Computed values

* HfGeO4 (hafnium germanate) [I41/a]: LDA calculated lowest direct bandgap 4.298 eV
* InKS2 [R-3m]: WC calculated lowest direct bandgap 2.115 eV
* Cu2O [Pn-3m]: rev-vdW-DF2 calculated lowest direct bandgap 0.440 eV; vs experiment: band gap 2.0 eV (bulk)
* GaAs (gallium(III) arsenide), -3% biaxial strain in the (111) plane: r2SCANh calculated lowest direct bandgap 1.619 eV; vs experiment: unstrained GaAs (zincblende, F-43m): band gap 1.43 eV